Q: What does r2SCAN+U give for monoclinic CuGaLaO5Sr (Cc)?
A: The net magnetization is 0.00 μB/atom.

Q: What does r2SCAN+rVV10 give for orthorhombic intermetallic ScZr8Bi (Cmmm)?
A: The net magnetization is 0.00 μB/atom.

Task: estimate the r2SCAN+rVV10 result for tetragonal mercury cadmium selenide Hg2Cd3Se5 (I-4m2).
Answer: net magnetization 0.00 μB/atom

Task: estimate the r2SCAN+U result for trigonal Ag2MnO8RaV2 (P-3) (remark: the magnetic order is undecided).
Answer: net magnetization 0.36 μB/atom

Q: What does hybrid DFT (HSE06) give for trigonal As2CoO6 (P-31m) (remark: not the ground state)?
A: The net magnetization is 0.33 μB/atom.

Task: estimate the DFT (r2SCAN) result for monoclinic intermetallic Ba2Au2In (C2/c).
Answer: net magnetization 0.00 μB/atom

Task: estimate the r2SCAN+U+rVV10 result for C8H13BaCoNO10 (P-1).
Answer: net magnetization 0.09 μB/atom

Q: What does hybrid DFT (HSE06) give for WCo4Al (P-3m1)?
A: The net magnetization is 1.35 μB/atom.

Q: What does DFT (r2SCAN) give for trirutile Cr2O6Te?
A: The net magnetization is 0.00 μB/atom.

Task: estimate the DFT (r2SCAN) result for tetragonal lanthanum manganese nitride La3MnN5 (I4/mcm).
Answer: net magnetization 0.11 μB/atom

Q: What does HSE12s give for rhombohedral copper molybdenum chloride Cu2MoCl6 (R-3) ((0001) in-plane biaxial strain of +1.5%)?
A: The net magnetization is 0.22 μB/atom.

Q: What does r2SCAN+rVV10 give for hexagonal intermetallic Zr5CuBi3 (P63/mcm)?
A: The net magnetization is 0.00 μB/atom.